Calculated properties

Compound & Symmetry & Case & Method & Remark & Result \\
\hline
Mg$_5$SeS$_4$ & I4/mmm & - & HSE06 & - & lattice thermal conductivity in its best direction at 300 K by the Boltzmann equation in HSE06 7.88 W/(m K) \\
Lu2Cu3FeO6 & C2/m & temperature: 300, grain: 50 & HSE06 & without scattering by spins & lattice thermal conductivity in its best direction at 300 K by the Boltzmann equation in HSE06 18.83 W/(m K); mean lattice thermal conductivity with one isotope of each element at 300 K by the Boltzmann equation in HSE06 13.02 W/(m K); lattice thermal conductivity along a at 300 K by the Boltzmann equation in HSE06 9.82 W/(m K); lattice thermal conductivity along b at 300 K by the Boltzmann equation in HSE06 10.21 W/(m K); lattice thermal conductivity along c at 300 K by the Boltzmann equation in HSE06 17.77 W/(m K) \\